Hf2Mn3Ni (R-3m) by PBEsol → unit cell volume (hexagonal axes) 240.8 Å³, number of formula units Z 3
InGa4P2As3 (Imm2) by r2SCAN → volume of the conventional unit cell (20 atoms) 454.5 Å³
Ir2Co4AlGa5 (I4/mmm) by optPBE-vdW → unit cell volume 307.3 Å³, number of atoms in the cell 24, volume per atom 12.80 Å³
stannite-type Cu2ZnGeSe4 by PBEsol → unit cell volume 343.3 Å³, number of atoms in the cell 16
Cr7Ge (Pm-3) by HISS → cell volume V 90.17 Å³, number of formula units Z 1
W2CoRh (I4/mmm) by r2SCAN → cell volume V 111.0 Å³, number of formula units Z 2
FePtF6 (R-3) by r2SCAN → unit-cell volume (hexagonal axes, 24 atoms) 303.7 Å³, volume per atom 12.65 Å³
Na3BiO3 (I-43m) by r2SCAN → unit-cell volume (56 atoms) 886.5 Å³
Ni4H3 (Cmmm) by r2SCAN → cell volume V (14 atoms) 95.62 Å³
orthorhombic ZnGeN2 (Pna21) by CHGNet 0.3.0 (machine-learned potential) → volume of the conventional unit cell 186.9 Å³, number of atoms in the cell 16
NaBrCl2 (R-3m) by vdW-DF-cx → volume of the unit cell (hexagonal axes, 12 atoms) 311.9 Å³
ScTa3 (P4/nmm) by r2SCAN → cell volume V 157.8 Å³, number of formula units Z 2
ZrPdAuSi2 (I-4m2) by PBE → cell volume V 166.9 Å³, number of atoms in the cell 10
CdSiAsP (I212121) by MACE-MPA-0 (machine-learned potential) → unit cell volume 371.3 Å³, number of formula units Z 4
MgLi2TiSe4 (I-4) by PBEsol → cell volume 390.8 Å³, number of formula units Z 2
Sc3BiO (Pm-3m) by vdW-DF2 → unit cell volume (5 atoms) 98.04 Å³, volume per atom 19.61 Å³
VHf3S4Te4 (P3m1) by r2SCAN+rVV10 → volume of the conventional unit cell (12 atoms) 308.8 Å³
Y2HfO5 (P21/c) by r2SCAN → cell volume V 423.0 Å³, number of formula units Z 4, volume per atom 13.22 Å³
WMoO6 (P21/c) by r2SCAN+rVV10 → unit-cell volume 408.6 Å³, number of formula units Z 4
SrCaB2O5 (Pbca) by r2SCAN → volume of the unit cell (Z = 8) 904.3 Å³, volume per atom 12.56 Å³
Cs2KInAs2 (Ibam) by r2SCAN+rVV10 → volume of the conventional unit cell 860.4 Å³, number of formula units Z 4
BiAs (R3m) by r2SCAN → conventional cell volume (hexagonal axes, 6 atoms) 172.0 Å³
MgMn4Sn (F-43m) by MACE-MPA-0 (machine-learned potential) → cell volume (24 atoms) 345.8 Å³
RaAcTl2 (Fm-3m) by r2SCAN → volume of the conventional unit cell (Z = 4) 614.2 Å³